Simulation summary

According to rSCAN, Nb5In3 (space group Cmmm, #65) has a N(E) within ~0.2 eV of EF of 0.596 states/eV per atom. At the DFT-PBEsol level, Sn2Ge3C (space group P3m1, #156) (+1.2% biaxial strain in the (10-10) plane) shows a N(E) within ~0.2 eV of EF of 0.129 states/eV per atom, a ΔE vs. the undeformed cell of 2.942 meV atom⁻¹ and an average in-plane stress (tensile positive) of 1.714 GPa. At the DFT-r2SCAN level, TaAu5 (space group C2/m, #12) (at 6 GPa) shows a N(E) within ~0.2 eV of EF of 0.410 states/eV per atom. According to revTPSS, V4MoC4 (space group I4/m) has a N(E) within ~0.2 eV of EF of 0.488 states/eV per atom. At the DFT (LDA) level, Mg3IrGa3Ge2 (space group P-62m, #189) (remark: doubtful) shows a N(E) within ~0.2 eV of EF of 0.349 states/eV per atom. At the DFT-PBEsol level, Ta3Sb2 (space group R-3m, #166) shows a N(E) within ~0.2 eV of EF of 0.602 states/eV per atom, an arithmetic mean of the Voigt and Reuss shear moduli of 45.84 GPa, an E_VRH of 124.1 GPa, an elastic stiffness constant C11 of 255.9 GPa, an elastic stiffness constant C12 of 127.8 GPa and an elastic stiffness constant C13 of 74.72 GPa. According to DFT-r2SCAN, a (10-10) slab of MgLaAu4Zn2 (space group R-3m, #166) (5.1 Å film) has a N(E) within ~0.2 eV of EF of 0.540 states/eV per atom. According to r2SCAN+D3(BJ), Hf2ZrS4Te2 (space group P3m1, #156) (at 4 GPa) has a N(E) within ~0.2 eV of EF of 0.221 states/eV per atom. At the HISS level, Li7Al (space group P-1, #2) shows a N(E) within ~0.2 eV of EF of 0.282 states/eV per atom, an arithmetic mean of the Voigt and Reuss shear moduli of 9.73 GPa, an E_VRH of 24.93 GPa, a Poisson's ratio νH in the Hill approximation of 0.282, a polycrystalline P-wave velocity of 6.173 km s⁻¹ and a speed of sound (shear waves, polycrystal) of 3.403 km s⁻¹. According to MS1, Ti5WRu4 (space group P4/mmm, #123) has a N(E) within ~0.2 eV of EF of 0.429 states/eV per atom. At the DFT (LDA) level, Zn8AlGa (space group C2/m, #12) (-1.5% biaxial strain in the (001) plane, other dimensions held) shows a N(E) within ~0.2 eV of EF of 0.285 states/eV per atom. According to DFT-PBEsol, V5Mn4Cu (space group P4/mmm, #123) (on the lattice of Ti5Mn4Cu) has a N(E) within ~0.2 eV of EF of 0.671 states/eV per atom.